Computed values

| Formula | Symmetry | Theory | Energy above hull (E_hull) [meV/atom] | Electronic DOS g(E_F) [per eV per atom] | Unrenormalized Sommerfeld coefficient γ_0 [mJ/(mol K²)] | Theoretical density [g/cm³] |
|---|---|---|---|---|---|---|
| K4TlNp3O12 | Im-3m | r²SCAN+U | 23 | 0.02 | 1.2 | 6.60 |